First-principles data

Compound, Symmetry, Method, D(E_F) [per eV per atom]
Ba₃Zn₃Bi, P6₃/m, r²SCAN, 0.44
Y4CoPt3, Pmm2, r²SCAN, 0.70
NbPd₁₄In, P4/mmm, r²SCAN, 0.86
La₄SbS₃, Pmmm, r2SCAN+rVV10, 0.52